With r²SCAN, we obtain for Ta2MoCo9 in P4/mmm a mean Bader basin volume (Ta) of 12.2 Å³, a mean Bader basin volume (Mo) of 12.6 Å³ and a mean Bader basin volume (Co) of 11.4 Å³.